First-principles data

Task: estimate the r2SCAN result for CsTl₂CdF₅ in Immm.
Answer: mean electron effective mass 0.55 m_e